Simulation summary

Q: What does r2SCAN give for NbFeB (P-62m)?
A: The net magnetization is 0.12 μB per atom.